Simulation summary

crystal, theory, remark, normal component of the film's electronic dielectric tensor
film of cubic C(111) on TiC(100), r2SCAN+rVV10, this method missed its lab check, 5.88
film of monoclinic ZrO2(11-1) on Nb(100), r2SCAN+rVV10, this method missed its lab check, 4.83
film of SiO2(100) (I-42d) on Al(100), r2SCAN+rVV10, this method missed its lab check, 2.20